Calculated properties

With hybrid DFT (HSE06), we obtain for trigonal CoAlOsO6 (P-31c) a highest Co on-site moment magnitude within atom-centered spheres of 2.68 μ_B and a highest Os on-site moment magnitude within atom-centered spheres of 0.62 μ_B.

Calculations on positive charge carriers (holes) in rhombohedral SrBi2ZrO6 (R3) with HSE06+SOC (remark: The holes are so heavy that they may hop rather than move in bands, which the calculation assumes) yield a Seebeck coefficient S at T = 300 K and doping concentration 1e+18 cm⁻³ of 741 μV/K, a Seebeck coefficient S at T = 300 K and doping concentration 1e+19 cm⁻³ of 543 μV/K, a Seebeck coefficient S at T = 300 K and doping concentration 1e+20 cm⁻³ of 345 μV/K and a Seebeck coefficient S at T = 300 K and doping concentration 1e+21 cm⁻³ of 153 μV/K.

Calculations on ThCr2Si2-type SrCo2Si2 (I4/mmm) (+1% biaxial strain in the (001) plane) with DFT (r2SCAN) yield a lowest optical-branch frequency at the BZ center (negative for an imaginary mode) of 153.2 cm⁻¹.

Calculations on Na3Ag3CuF8 (C2/m) with r2SCAN+U yield an average QTAIM charge of Na of 0.90 e, an average QTAIM charge of Ag of 0.75 e, an average QTAIM charge of Cu of 1.40 e and an average QTAIM charge of F of -0.79 e.

Calculations on EuMn7O12 (Im-3) with r2SCAN+U yield a NN Mn–O separation of 1.94 Å and a NN Eu–O separation of 2.65 Å.

Calculations on tetragonal SnP with DFT (r2SCAN) yield a stiffness coefficient c11 of 174 GPa, a stiffness coefficient c12 of 53.5 GPa, a stiffness coefficient c13 of 23.6 GPa, a stiffness coefficient c33 of 89.6 GPa, a stiffness coefficient c44 of 25.6 GPa and a stiffness coefficient c66 of 68.5 GPa.

With SevenNet-l3i5 (machine-learned potential), we obtain for Co6Al (R-3) (at 6 GPa) an average volume per atom of 11.0 Å³ per atom.

With r2SCAN+SOC, we obtain for Ag5(PO4)F2 (Amm2) (remark: The undoped crystal's own electrons and holes change the coefficient by 10 μV/K or more up to 10¹⁸ per cm³ at 300 K, up to 10¹⁹ at 600 K and up to 10²⁰ at 900 K, and the second set's often at heavier doping and lower temperature too. Those values, of which some even have their sign reversed, hang on the gap, and on giving electrons and holes the same relaxation time. r2SCAN usually makes a gap too narrow. HSE06 gives these bands a gap of 1.47 eV) a S_undoped(300 K) of -334 μV/K, a S_undoped(600 K) of -175 μV/K and a S_undoped(900 K) of -135 μV/K.